Computed values

At the r²SCAN+rVV10 level, the thallium bismuth indium chloride Tl2BiInCl6 [No. 146] shows an electron mass (in the ab plane) of 4.1 m_e and an electron mass (along c) of 0.55 m_e. At the r²SCAN+U level, Co2O3 [Pbca] shows an electron mass (along b) of 1.5 m_e, an electron mass (along a) of 2.4 m_e and an electron mass (along c) of 14 m_e.